First-principles data

When tetragonal Zn2GeTe4 [I-42m, No. 121] is calculated with r2SCAN with spin–orbit coupling (remark: The undoped crystal's own electrons and holes change the coefficient by 10 μV/K or more up to 10¹⁸ per cm³ at 600 K and up to 10¹⁹ at 900 K, and the second set's often at heavier doping and lower temperature too. Those values hang on the gap, and on giving electrons and holes the same relaxation time. r2SCAN usually makes a gap too narrow. HSE06 gives these bands a gap of 0.88 eV), the undoped conductivity σ divided by scattering time τ at 300 K is 8.3e-05 ×10¹⁸ per Ω m s, the undoped conductivity σ divided by scattering time τ at 600 K is 0.031 ×10¹⁸ per Ω m s and the undoped conductivity σ divided by scattering time τ at 900 K is 0.30 ×10¹⁸ per Ω m s.
When triclinic Ge7Si9 [P1, No. 1] is calculated with r2SCAN with spin–orbit coupling (remark: The undoped crystal's own electrons and holes change the coefficient by 10 μV/K or more up to 10¹⁹ per cm³ at 900 K, and the second set's often at heavier doping and lower temperature too. Those values hang on the gap, and on giving electrons and holes the same relaxation time. r2SCAN usually makes a gap too narrow. HSE06 gives these bands a gap of 1.00 eV), the undoped conductivity σ divided by scattering time τ at 600 K is 0.012 ×10¹⁸ per Ω m s and the undoped conductivity σ divided by scattering time τ at 900 K is 0.22 ×10¹⁸ per Ω m s.
We ran HSE06 with spin–orbit coupling on tetragonal AgScCr2O8 [I-4m2, No. 119] and found that its undoped conductivity σ divided by scattering time τ at 900 K is 0.00013 ×10¹⁸ per Ω m s.
We ran r2SCAN with spin–orbit coupling on tetragonal MgHgSn2P4 [I-4, No. 82] (remark: The undoped crystal's own electrons and holes change the coefficient by 10 μV/K or more up to 10¹⁸ per cm³ at 900 K, and the second set's often at heavier doping and lower temperature too. Those values hang on the gap, and on giving electrons and holes the same relaxation time. r2SCAN usually makes a gap too narrow. HSE06 gives these bands a gap of 1.33 eV) and found that its intrinsic σ/τ along the a axis at 600 K is 0.00034 ×10¹⁸ per Ω m s, its intrinsic σ/τ along the a axis at 900 K is 0.015 ×10¹⁸ per Ω m s, its intrinsic c-axis conductivity per unit relaxation time (σc/τ) at T = 600 K is 0.00029 ×10¹⁸ per Ω m s and its intrinsic c-axis conductivity per unit relaxation time (σc/τ) at T = 900 K is 0.013 ×10¹⁸ per Ω m s.
When Bi2TeSe2 [R3m] is calculated with r2SCAN with spin–orbit coupling (remark: The undoped crystal's own electrons and holes change the coefficient by 10 μV/K or more up to 10¹⁸ per cm³ at 300 K, up to 10¹⁹ at 600 K and up to 10²⁰ at 900 K, and the second set's often at heavier doping and lower temperature too. Those values, of which some even have their sign reversed, hang on the gap, and on giving electrons and holes the same relaxation time. r2SCAN usually makes a gap too narrow. HSE06 gives these bands a gap of 0.05 eV), the undoped conductivity σ divided by scattering time τ at 300 K is 0.23 ×10¹⁸ per Ω m s, the undoped conductivity σ divided by scattering time τ at 600 K is 1.3 ×10¹⁸ per Ω m s and the undoped conductivity σ divided by scattering time τ at 900 K is 3.3 ×10¹⁸ per Ω m s.
We ran HSE06 with spin–orbit coupling on BaAg2GeSeS3 [Cm] and found that its undoped conductivity σ divided by scattering time τ at 900 K is 0.00044 ×10¹⁸ per Ω m s.
We ran r2SCAN with spin–orbit coupling on tetragonal Ca4GeP4 [P42/nmc, No. 137] (remark: The undoped crystal's own electrons and holes change the coefficient by 10 μV/K or more up to 10¹⁹ per cm³ at 600 K and up to 10²⁰ at 900 K, and the second set's often at heavier doping and lower temperature too. Those values, of which some even have their sign reversed, hang on the gap, and on giving electrons and holes the same relaxation time. r2SCAN usually makes a gap too narrow. HSE06 gives these bands a gap of 0.79 eV) and found that its intrinsic σ/τ along the a axis at 300 K is 0.00083 ×10¹⁸ per Ω m s, its intrinsic σ/τ along the a axis at 600 K is 0.13 ×10¹⁸ per Ω m s, its intrinsic σ/τ along the a axis at 900 K is 0.84 ×10¹⁸ per Ω m s, its intrinsic c-axis conductivity per unit relaxation time (σc/τ) at T = 300 K is 0.00035 ×10¹⁸ per Ω m s, its intrinsic c-axis conductivity per unit relaxation time (σc/τ) at T = 600 K is 0.056 ×10¹⁸ per Ω m s and its intrinsic c-axis conductivity per unit relaxation time (σc/τ) at T = 900 K is 0.41 ×10¹⁸ per Ω m s.
We ran r2SCAN with spin–orbit coupling on hexagonal W2SeS3 [P-6m2, No. 187] (remark: The undoped crystal's own electrons and holes change the coefficient by 10 μV/K or more up to 10¹⁸ per cm³ at 900 K, and the second set's often at heavier doping and lower temperature too. Those values hang on the gap, and on giving electrons and holes the same relaxation time. r2SCAN usually makes a gap too narrow. HSE06 gives these bands a gap of 1.14 eV) and found that its intrinsic σ/τ along the a axis at 600 K is 0.0022 ×10¹⁸ per Ω m s and its intrinsic σ/τ along the a axis at 900 K is 0.064 ×10¹⁸ per Ω m s.
We ran r2SCAN with spin–orbit coupling on Hg2CdSe2S [Cmc21] (remark: The undoped crystal's own electrons and holes change the coefficient by 10 μV/K or more up to 10¹⁹ per cm³ at 300 K, up to 10¹⁹ at 600 K and up to 10²⁰ at 900 K, and the second set's often at heavier doping and lower temperature too. Those values, of which some even have their sign reversed, hang on the gap, and on giving electrons and holes the same relaxation time. r2SCAN usually makes a gap too narrow. HSE06 gives these bands a gap of 0.54 eV) and found that its intrinsic c-axis conductivity per unit relaxation time (σc/τ) at T = 300 K is 0.16 ×10¹⁸ per Ω m s, its intrinsic c-axis conductivity per unit relaxation time (σc/τ) at T = 600 K is 0.77 ×10¹⁸ per Ω m s and its intrinsic c-axis conductivity per unit relaxation time (σc/τ) at T = 900 K is 1.8 ×10¹⁸ per Ω m s.
We ran HSE06 with spin–orbit coupling on As2Se3 [P-3m1] and found that its undoped conductivity σ divided by scattering time τ at 600 K is 0.0030 ×10¹⁸ per Ω m s and its undoped conductivity σ divided by scattering time τ at 900 K is 0.090 ×10¹⁸ per Ω m s.
When orthorhombic IrGa2 [Cmcm, No. 63] is calculated with HSE06 with spin–orbit coupling, the intrinsic c-axis conductivity per unit relaxation time (σc/τ) at T = 300 K is 130 ×10¹⁸ per Ω m s, the intrinsic c-axis conductivity per unit relaxation time (σc/τ) at T = 600 K is 120 ×10¹⁸ per Ω m s and the intrinsic c-axis conductivity per unit relaxation time (σc/τ) at T = 900 K is 120 ×10¹⁸ per Ω m s.
We ran HSE06 with spin–orbit coupling on monoclinic HfTi2Pd4As4 [Pm, No. 6] and found that its σ3/τ (undoped, 300 K) is 9.6 ×10¹⁸ per Ω m s, its σ3/τ (undoped, 600 K) is 10 ×10¹⁸ per Ω m s and its σ3/τ (undoped, 900 K) is 11 ×10¹⁸ per Ω m s.
We ran HSE06 with spin–orbit coupling on Be2GeSiAs4 [I-4] and found that its undoped conductivity σ divided by scattering time τ at 600 K is 4.2e-05 ×10¹⁸ per Ω m s and its undoped conductivity σ divided by scattering time τ at 900 K is 0.0036 ×10¹⁸ per Ω m s.
When K3AuGe4 [Pmmn] is calculated with r2SCAN with spin–orbit coupling (remark: The undoped crystal's own electrons and holes change the coefficient by 10 μV/K or more up to 10¹⁸ per cm³ at 900 K, and the second set's often at heavier doping and lower temperature too. Those values hang on the gap, and on giving electrons and holes the same relaxation time. r2SCAN usually makes a gap too narrow. HSE06 gives these bands a gap of 1.13 eV), the intrinsic σ/τ along the a axis at 600 K is 0.0014 ×10¹⁸ per Ω m s, the intrinsic σ/τ along the a axis at 900 K is 0.037 ×10¹⁸ per Ω m s, the b-axis electrical conductivity per relaxation time σ/τ of the undoped material at 600 K is 0.00052 ×10¹⁸ per Ω m s, the b-axis electrical conductivity per relaxation time σ/τ of the undoped material at 900 K is 0.015 ×10¹⁸ per Ω m s, the intrinsic c-axis conductivity per unit relaxation time (σc/τ) at T = 600 K is 0.0053 ×10¹⁸ per Ω m s and the intrinsic c-axis conductivity per unit relaxation time (σc/τ) at T = 900 K is 0.17 ×10¹⁸ per Ω m s.
When monoclinic In2Te2S [C2/m, No. 12] is calculated with HSE06 with spin–orbit coupling, the largest principal value of the undoped σ/τ tensor at 900 K is 0.00022 ×10¹⁸ per Ω m s, the undoped conductivity-to-relaxation-time ratio in the second most conductive principal direction at 900 K is 5.3e-05 ×10¹⁸ per Ω m s and the σ3/τ (undoped, 900 K) is 2.3e-05 ×10¹⁸ per Ω m s.
We ran r2SCAN with spin–orbit coupling on triclinic Ba2Te3 [P-1, No. 2] (remark: The undoped crystal's own electrons and holes change the coefficient by 10 μV/K or more up to 10¹⁸ per cm³ at 900 K, and the second set's often at heavier doping and lower temperature too. Those values hang on the gap, and on giving electrons and holes the same relaxation time. r2SCAN usually makes a gap too narrow. HSE06 gives these bands a gap of 1.41 eV) and found that its largest principal value of the undoped σ/τ tensor at 600 K is 0.0016 ×10¹⁸ per Ω m s, its largest principal value of the undoped σ/τ tensor at 900 K is 0.090 ×10¹⁸ per Ω m s, its undoped conductivity-to-relaxation-time ratio in the second most conductive principal direction at 600 K is 0.00028 ×10¹⁸ per Ω m s, its undoped conductivity-to-relaxation-time ratio in the second most conductive principal direction at 900 K is 0.013 ×10¹⁸ per Ω m s, its σ3/τ (undoped, 600 K) is 0.00012 ×10¹⁸ per Ω m s and its σ3/τ (undoped, 900 K) is 0.0070 ×10¹⁸ per Ω m s.
When tetragonal Al2GeO [I-42d, No. 122] is calculated with r2SCAN with spin–orbit coupling (remark: The undoped crystal's own electrons and holes change the coefficient by 10 μV/K or more up to 10²⁰ per cm³ at 300 K, up to 10²¹ at 600 K and up to 10²¹ at 900 K, and the second set's often at heavier doping and lower temperature too. Those values hang on the overlap, and on giving electrons and holes the same relaxation time. r2SCAN can close a real gap. HSE06 gives these bands no gap), the intrinsic σ/τ along the a axis at 300 K is 44 ×10¹⁸ per Ω m s, the intrinsic σ/τ along the a axis at 600 K is 46 ×10¹⁸ per Ω m s, the intrinsic σ/τ along the a axis at 900 K is 50 ×10¹⁸ per Ω m s, the intrinsic c-axis conductivity per unit relaxation time (σc/τ) at T = 300 K is 31 ×10¹⁸ per Ω m s, the intrinsic c-axis conductivity per unit relaxation time (σc/τ) at T = 600 K is 33 ×10¹⁸ per Ω m s and the intrinsic c-axis conductivity per unit relaxation time (σc/τ) at T = 900 K is 36 ×10¹⁸ per Ω m s.
We ran r2SCAN with spin–orbit coupling on monoclinic YAg2SbS4 [P2/m, No. 10] (remark: The undoped crystal's own electrons and holes change the coefficient by 10 μV/K or more up to 10¹⁸ per cm³ at 600 K and up to 10¹⁹ at 900 K, and the second set's often at heavier doping and lower temperature too. Those values hang on the gap, and on giving electrons and holes the same relaxation time. r2SCAN usually makes a gap too narrow. HSE06 gives these bands a gap of 0.79 eV) and found that its σ3/τ (undoped, 300 K) is 7.1e-05 ×10¹⁸ per Ω m s, its σ3/τ (undoped, 600 K) is 0.026 ×10¹⁸ per Ω m s and its σ3/τ (undoped, 900 K) is 0.30 ×10¹⁸ per Ω m s.